AsPdV in P4/nmm, No. 129 by r²SCAN => ρ_calc 8.24 g/cm^3, E_hull (compound itself excluded from the hull) 119 meV per atom, atomization energy per atom 4.27 eV atom⁻¹, density of states at the Fermi energy 0.52 per eV per atom